| crystal | symmetry | functional | result |
|---|---|---|---|
| Sb8Se3 | R-3m, no. 166 | r2SCAN+rVV10 | unit-cell volume (hexagonal axes) 964.6 Å³; number of formula units Z 3; volume per atom 29.23 Å³ |
| Ti2W3C2N3 | P3m1, no. 156 | DFT (PBEsol) | unit cell volume (Z = 1) 100.0 Å³; volume per atom 10.00 Å³ |
| body-centered cubic K | - | PET-OMAD-S (machine-learned potential) | cell volume V 141.0 Å³; number of atoms in the cell 2; volume per atom 70.49 Å³ |
| CsLiGa2S4 | I-4, no. 82 | PET-OMAD-S (machine-learned potential) | unit cell volume 393.6 Å³; number of atoms in the cell 16 |
| Ga2BiAs | R3m, no. 160 | r2SCAN meta-GGA | unit-cell volume (hexagonal axes, Z = 3) 327.2 Å³ |
| Sc2NiAg | P4/mmm | BEEF-vdW | cell volume V 73.33 Å³; number of formula units Z 1; volume per atom 18.33 Å³ |
| Ca2Pb3Ga3 | P-4m2 | DFT (PBEsol) | unit-cell volume 193.6 Å³; number of formula units Z 1 |
| Rb2KIrBr6 | Fm-3m, no. 225 | r2SCAN+rVV10 | unit-cell volume 1327 Å³; number of formula units Z 4; volume per atom 33.17 Å³ |
| LiTaNb2O8 | P-1, no. 2 | DFT (PBEsol) | conventional cell volume (48 atoms) 546.6 Å³ |
| TlTaOI4 | C2 | r2SCAN+rVV10 | conventional cell volume (14 atoms) 446.9 Å³ |
| wurtzite InP | P63mc, no. 186 | PET-OMat-S (machine-learned potential) | volume of the unit cell 105.8 Å³; number of formula units Z 2; volume per atom 26.45 Å³ |
| Sc2Y2GaN5 | R-3m | DFT (PBEsol) | conventional cell volume (hexagonal axes, Z = 3) 361.1 Å³ |
| TiSn3S7Te | P3m1 | r2SCAN+rVV10 | unit-cell volume (Z = 1) 279.6 Å³ |
| SrInSnH | P3m1, no. 156 | MACE-MPA-0 (machine-learned potential) | unit cell volume (4 atoms) 96.90 Å³; volume per atom 24.23 Å³ |
| K3Ta2AsS11 | Cc, no. 9 | LAK | unit-cell volume (Z = 4) 1748 Å³ |
| K2HfO2(O2) | C2/c | r2SCAN meta-GGA | cell volume V (28 atoms) 461.7 Å³ |